r²SCAN run on CaRhIn2 (Cmcm) (remark: metallic, and in good metals electrons carry most of the heat) finished: bulk over shear modulus = 2.77, longitudinal sound speed = 3.88 km/s, transverse sound speed = 1.92 km/s, mean sound speed = 2.15 km/s, Debye temperature = 228 K, minimum lattice thermal conductivity = 0.54 W/(m K)